r²SCAN+rVV10 predicts that orthorhombic Ti2OSe2 (No. 62) has a maximum local moment m_max of 0.65 Bohr magnetons, a volume magnetization μ0M of 0.06 T, an absolute DOS spin polarization at EF of 10 % and a FM stabilisation energy against the most favourable competing order of -10 meV per magnetic atom. r²SCAN+rVV10 gives SnSe (100) (Pnma) with a Ta2Ni (211) (I4/mcm) overlayer a closest atomic contact across the interface of 2.30 Å and a potential step due to the interface dipole of 0.73 eV.